DFT results

formula, symmetry, method, reflectance at a wavelength of 450 nm [%], reflectance at a wavelength of 550 nm [%], reflectance at a wavelength of 633 nm [%], reflectance at a wavelength of 650 nm [%]
GdScZn4, P6/mmm, r2SCAN meta-GGA, 44, 48, 57, 58
Pd₈SbTe₂, C2/m, r2SCAN meta-GGA, 48, 57, 57, 58
Sc₂ZrO, Cmmm, r2SCAN meta-GGA, 47, 49, 50, 51
Hf₂Mo₃Al₄, Fmmm, r2SCAN meta-GGA, 58, 55, 57, 57